DFT results

At the r2SCAN level, TaVO4 (space group Pmn2_1, orthorhombic) shows a D_calc of 7.308 g/cm³, a mean nearest-neighbour distance of 1.907 Å, an a-axis lattice constant of 3.070 Å, a lattice parameter b of 9.374 Å, a lattice constant c of 4.673 Å and a V-site bond length averaged over the 6 nearest neighbours of 2.023 Å.
At the r2SCAN+U level, MgMo2O4 (space group Fd-3m) shows a calculated direct band gap of 3.36 eV and a calculated E_gap with SO coupling of 3.19 eV.
According to PET-OMat-S (machine-learned potential), VMoC2 (space group P3m1) (2 + 2 superlattice) has a Debye temperature from elastic wave velocities of 780.3 K.
According to r2SCAN, Sc2Pt4GaSi (space group Amm2, orthorhombic) has a calculated band gap of 0.0 eV.
According to r2SCAN, Bi2S6O21 (space group P-1, triclinic) has a ΔE_hull of 0.0 meV atom⁻¹, an E_coh per atom of 4.19 eV atom⁻¹, a D_calc of 4.01 g/cm³ and a formation energy per atom including spin-orbit coupling of -1.317 eV atom⁻¹.
According to PBEsol, BiTaO4 (space group P2/c) has an E_f of -2.3 eV atom⁻¹.
At the r2SCAN+SOC level, holes in Ag2HgSI2 (space group Cmc21) shows a highest power factor normalised by the relaxation time at 300 K of 5.9 ×10¹⁰ W/(m K² s), a highest power factor normalised by the relaxation time at 600 K of 16 ×10¹⁰ W/(m K² s) and a highest power factor normalised by the relaxation time at 900 K of 22 ×10¹⁰ W/(m K² s).
At the r2SCAN+U level, Cs2RbCrO4 (space group C2, monoclinic) shows an average net Bader charge per Cs atom of 0.85 e, an average net Bader charge per Rb atom of 0.86 e, an average net Bader charge per Cr atom of 2.06 e and an average net Bader charge per O atom of -1.15 e.
At the r2SCAN level, Rh9Ir2Pd (space group P4/mmm) shows a Re ε_r at 633 nm wavelength of -37 and a dielectric loss factor ε″ at 633 nm wavelength of 34.
At the HSE06 level, C21H30CuF6Sb (space group R3, rhombohedral) shows a calculated band gap of 4.8 eV.
According to r2SCAN, RhPd5Sn2 (space group Pbam, orthorhombic) has a D(E_F) with spin-orbit interaction of 0.69 per eV per atom.
At the r2SCAN level, KNa2LiRh2O6 (space group C2/m, monoclinic) shows a net magnetization of 0.0 Bohr magnetons per atom.
At the r2SCAN+rVV10 level, Tl2TaCl4F2 (space group C2/m, monoclinic) shows a b-axis electron effective mass of 8.6 m0, an effective mass of electrons at an angle of 5° to the crystallographic a axis of 10 m0 and an electron effective mass in a direction tilted 5 degrees from the perpendicular to the ab plane of 24 m0.
At the r2SCAN level, Na4HoNp3N8 (space group C2/m, monoclinic) (remark: 4f levels left out) shows a calculated band gap E_g of the nonmetallic spin channel of 1.37 eV.
At the Boltzmann equation in r2SCAN+U+rVV10 level, BiO2 (space group C2/c, monoclinic) shows an off-diagonal share of the phonon thermal conductivity at 300 K in an r2SCAN+U BTE calculation of 5.52 %, a lowest directional κ_L at 300 K (r2SCAN+U, phonon BTE) of 3.79 W m⁻¹ K⁻¹, a ratio of maximum to minimum directional lattice thermal conductivity at 300 K from the Boltzmann transport equation with r2SCAN+U of 1.74, a r2SCAN+U BTE mode-averaged phonon linewidth normalized by frequency at 300 K of 2.03 % and an isotropic average of κ_ph (300 K, r²SCAN+U including dispersion interactions) of 4.9 W m⁻¹ K⁻¹.
According to r2SCAN+rVV10, Rb4Hf3S14 (space group C2/c, monoclinic) has a S–S nearest-neighbor distance of 2.09 Å, a minimum Hf–S interatomic distance of 2.43 Å and a minimum Rb–S interatomic distance of 3.25 Å.
According to r2SCAN+rVV10, EuAl2Se4 (space group Cccm, orthorhombic) has a K_0 of 38 GPa.
At the MACE-MPA-0 (machine-learned potential) level, Ag2Au3Sn (space group P1, triclinic) shows a G_VRH of 16.17 GPa, an E_Hill of 45.71 GPa, a largest normal-mode wavenumber at the simulation cell's Brillouin-zone center of 129.5 cm⁻¹, an alloy formation enthalpy from the R32 parent compounds Au5Sn and Ag5Sn of -37.33 meV atom⁻¹, a ν_H of 0.413 and a polycrystalline P-wave velocity of 2.848 km/s.
According to r2SCAN, BaSn5 (space group P6/mmm) has an E_f of -0.3 eV atom⁻¹.
At the r2SCAN+rVV10 level, Pd3IrSe8 (space group R-3m, rhombohedral) shows an imaginary part of the interband dielectric function at 0.5 eV of 42, an imaginary part of the interband dielectric function at 0.75 eV of 21, an imaginary part of the interband dielectric function at 1 eV of 22, an imaginary part of the interband dielectric function at 1.25 eV of 17, an imaginary part of the interband dielectric function at 1.5 eV of 20 and an imaginary part of the interband dielectric function at 2 eV of 19.
At the PBEsol level, a neutral interstitial O atom (O(i)) in Ni3CuAl4 (space group Im-3m, cubic) (supercell of 32 atoms) shows an electronic density of states near the Fermi level (within about 0.4 eV) of 0.332 states/eV per atom.
According to HSE06, Fr2PdF6 (space group Fm-3m) has an a-axis lattice constant of 9.310 Å, a D_calc of 5.485 g/cm³ and a mean nearest-neighbour distance of 2.223 Å.
At the r2SCAN level, Zr4CoPt (space group P4/mcc) shows a calculated E_gap with SO coupling of 0.00 eV.
According to HSE06+SOC, Cu2HgSiSeS3 (space group Cm, monoclinic) has an intrinsic S at T = 900 K (DOS scattering model) of -760 uV/K.
According to r2SCAN with HSE06 band edges, a Cu antisite on the As site (Cu(As)) in keutschite (AgCu2AsS4) has an unpaired-spin count for q = 0 of 0.00 and an unpaired-spin count for q = -1 of 1.
At the r2SCAN+SOC level, Zn2WO4 (space group C2/c, monoclinic) shows a r2SCAN+SOC band gap of 1.38 eV.
At the r2SCAN level, AgCrHfSe4 (space group Imma, orthorhombic) shows a principal component of the electric field gradient at the hafnium site of -7.47 ×10²¹ V/m², an electric field gradient asymmetry η at the hafnium nucleus of 0.65, a modulus of the hafnium nuclear quadrupole coupling e²Qq/h of 608 MHz and a highest-frequency Hf NQR line of 125 MHz.
At the r2SCAN+U level, Ni3Cr2O8 (space group C222_1, orthorhombic) (T = 300 K) shows a phonon frequency below which 50% of the heat is carried of 71 cm⁻¹ and a phonon frequency below which 90% of the heat is carried of 132 cm⁻¹.
At the r2SCAN level, LiGaSeS (space group I212121) (-0.75% biaxial strain in the (001) plane) shows an energy difference ΔE with respect to the unstrained lattice of 0.337 meV atom⁻¹ and a ⟨σ_∥⟩ (tension positive) of -0.342 GPa.
At the HSE06+BSE level, CaTiO3 (space group P4/mbm) shows a reflectance at 589 nm of 18.46 % and a refractive index at a wavelength of 589 nm of 2.507. Measurements on CaTiO3 (Pnma) find a refractive index of 2.35 (average over directions).
According to r2SCAN, ordered In0.5Ga0.5F3 (space group R-3, rhombohedral) has a Fröhlich coupling constant α for electrons of 3.39, an electron polaron binding energy of 177 meV, an effective mass of the electron polaron of 1.1 m0 and a mean LO phonon frequency ω_LO of 50 meV.
At the rVV10 level, MgBe3C8 (space group Immm, orthorhombic) shows a cell volume per atom of 11 Å³ per atom.